We ran Boltzmann equation in PET-MAD, on a structure that the potential relaxed and DFT didn't on trigonal In₃CdNaP₄ (P3m1, #156) (temperature: 300) and found that its mean lattice thermal conductivity at 300 K by the Boltzmann equation in a learned potential is 1.84 W/(m K), its lattice thermal conductivity in its best direction at 300 K by the Boltzmann equation in a learned potential is 2.54 W/(m K), its lattice thermal conductivity in its worst direction at 300 K by the Boltzmann equation in a learned potential is 0.43 W/(m K), its ratio of the best direction's lattice thermal conductivity to the worst's at 300 K by the Boltzmann equation in a learned potential is 5.87, its mean lattice thermal conductivity with one isotope of each element at 300 K by the Boltzmann equation in a learned potential is 1.84 W/(m K) and its mean width of the phonons, as a share of their frequency, at 300 K by the Boltzmann equation in a learned potential is 4.24 %.

When tetragonal SnRh₄La₂Sb₃ (P4̄m2, #115) is calculated with r2SCAN, the plasma frequency is 3.70 eV, the rms Fermi velocity is 4.65 ×10⁵ m/s, the resistivity times mean free path is 17.5 ×10⁻¹⁶ Ω m², the lowest plasma frequency is 2.45 eV, the highest plasma frequency is 4.19 eV and the resistivity times mean free path along best axis is 13.9 ×10⁻¹⁶ Ω m².